Computed values

compound & space group & method & bulk elastic modulus [GPa] \\
\hline
PdAuNiSn$_2$ & P3m1, no. 156 & DFT (PBEsol) & 124 \\
C$_{13}$H$_{22}$B$_2$N$_2$Zn & P$\bar{1}$, no. 2 & r2SCAN+rVV10 & 12 \\
Co$_2$SbO$_6$ & P$\bar{3}$1m, no. 162 & r2SCAN+rVV10 & 258 \\
Ba2FeSnO6 (barium iron tin oxide) & P4/mmm & r2SCAN+U & 153 \\